DFT results

optPBE-vdW gives Zr3Hf2TiGe2P (Amm2, No. 38) (Amm2 ordering, 33% unlike pairs) (remark: doubtful: it includes the strain energy of another functional's geometry) a formation energy per atom of -0.84 eV/atom.

DFT-HSE06 gives YGaCl6 (Fm-3m, No. 225) a formation energy per atom of -1.66 eV/atom.

r2SCAN+rVV10 predicts that Cs5InCl6 (C2/m) has a formation energy per atom of -2.06 eV/atom.

r2SCAN+rVV10 predicts that Hg2TlF (Pmmn) has a formation energy per atom of -0.89 eV/atom.

DFT-HSE06 gives Sr3TaVO8 (R3m, No. 160) a formation energy per atom of -2.98 eV/atom.

DFT-r2SCAN gives HfTi8 (I4/mmm, No. 139) a formation energy per atom of 0.10 eV/atom.

DFT-r2SCAN predicts that Ba2Al2Ge2P (C2/m) has a formation energy per atom of -0.67 eV/atom.

DFT-r2SCAN gives VRu3Si2 (P-3m1, No. 164) a formation energy per atom of -0.64 eV/atom.

DFT-r2SCAN predicts that K2H (P-3m1, No. 164) has a formation energy per atom of -0.12 eV/atom.

r2SCAN+rVV10 gives AgCd2InS4 (Cm, No. 8) a formation energy per atom of -0.65 eV/atom.

DFT-r2SCAN predicts that a substitutionally disordered alloy of Mo3Si0.75Ga0.25 (Pm-3n, No. 223) has a formation energy per atom of -0.30 eV/atom.

r2SCAN-L gives LaPd2Au4 (I4/mmm, No. 139) (remark: doubtful: it includes the strain energy of another functional's geometry) a formation energy per atom of -0.53 eV/atom.

r2SCAN+rVV10 predicts that Cu2GeTe2Se (Imm2) has a formation energy per atom of -0.14 eV/atom.

DFT-r2SCAN gives Sc6SbO12 (R-3, No. 148) a formation energy per atom of -3.30 eV/atom.

DFT (LDA) predicts that Sr2AgAuCo2Si4 (C222, No. 21) (remark: doubtful: it includes the strain energy of another functional's geometry) has a formation energy per atom of -0.39 eV/atom.

DFT-r2SCAN predicts that ordered ScTe0.5Se0.5 (P-6m2, No. 187) has a formation energy per atom of -1.54 eV/atom.

DFT-r2SCAN predicts that Cs4V2O7 (C2/m, No. 12) has a formation energy per atom of -2.47 eV/atom.

DFT-r2SCAN gives Ba2Sr2Ga3 (C2/m, No. 12) a formation energy per atom of -0.35 eV/atom.

DFT-r2SCAN gives K4LiSn2N3 (I4/mmm, No. 139) a formation energy per atom of -0.03 eV/atom.

DFT-PBEsol gives TiFe3CoAu (R3m, No. 160) (remark: doubtful) a formation energy per atom of -0.19 eV/atom.

r2SCAN+rVV10 gives BaSrPI (R3m, No. 160) a formation energy per atom of -1.69 eV/atom.

Experiment gives CaSeO4 (phase not stated) a formation enthalpy of -1.9211 eV/atom (powder, 298 K, solution calorimetry). DFT-r2SCAN predicts that CaSeO4 (I41/a) has a formation energy per atom of -1.81 eV/atom.

r2SCAN+rVV10 gives Ba2Ca2SbAsO (I4mm, No. 107) a formation energy per atom of -1.95 eV/atom.

DFT-r2SCAN predicts that La2AgP2O (C2/m, No. 12) has a formation energy per atom of -1.88 eV/atom.